Simulation summary

## Ti5ZnAl3 (P6_3/mcm)
DFT-r2SCAN results
E_hull: 29 meV atom⁻¹
cohesive energy of the solid: 4.31 eV atom⁻¹
D(E_F): 0.59 per eV per atom
band-structure Sommerfeld coefficient γ_band: 12.60 mJ/(mol K²)
mass density: 4.40 g/cm3

## HfTaC (Pnma)
DFT-r2SCAN results
E_hull: 74 meV atom⁻¹
cohesive energy of the solid: 7.99 eV atom⁻¹
D(E_F): 0.46 per eV per atom
band-structure Sommerfeld coefficient γ_band: 3.24 mJ/(mol K²)
mass density: 13.77 g/cm3
formation energy per atom including spin-orbit coupling: -0.685 eV atom⁻¹

## RhTe2S6 (C2/m)
r²SCAN+rVV10 results
E_hull: 91 meV atom⁻¹
cohesive energy of the solid: 3.38 eV atom⁻¹
D(E_F): 0.16 per eV per atom
band-structure Sommerfeld coefficient γ_band: 3.42 mJ/(mol K²)
mass density: 4.49 g/cm3
formation energy per atom including spin-orbit coupling: -0.115 eV atom⁻¹

## Ti2NbN3 (Immm)
DFT-r2SCAN results
E_hull: 67 meV atom⁻¹
cohesive energy of the solid: 6.70 eV atom⁻¹
D(E_F): 0.42 per eV per atom
band-structure Sommerfeld coefficient γ_band: 5.88 mJ/(mol K²)
mass density: 6.44 g/cm3

## VRhIrPt (Pmmm)
DFT-r2SCAN results
E_hull: 24 meV atom⁻¹
cohesive energy of the solid: 6.21 eV atom⁻¹
D(E_F): 0.75 per eV per atom
band-structure Sommerfeld coefficient γ_band: 7.08 mJ/(mol K²)
mass density: 16.08 g/cm3
formation energy per atom including spin-orbit coupling: -0.481 eV atom⁻¹

## VFeRh14 (P4/mmm)
DFT-r2SCAN results
E_hull: 18 meV atom⁻¹
cohesive energy of the solid: 5.47 eV atom⁻¹
D(E_F): 1.09 per eV per atom
band-structure Sommerfeld coefficient γ_band: 41.1 mJ/(mol K²)
mass density: 11.82 g/cm3

## Li2PdIn (F-43m)
DFT-r2SCAN results
E_hull: 0.0 meV atom⁻¹
cohesive energy of the solid: 2.93 eV atom⁻¹
D(E_F): 0.35 per eV per atom
band-structure Sommerfeld coefficient γ_band: 3.32 mJ/(mol K²)
mass density: 6.08 g/cm3

## Ba2MgAg7 (P-4m2)
DFT-r2SCAN results
E_hull: 61 meV atom⁻¹
cohesive energy of the solid: 2.75 eV atom⁻¹
D(E_F): 0.42 per eV per atom
band-structure Sommerfeld coefficient γ_band: 9.8 mJ/(mol K²)
mass density: 6.94 g/cm3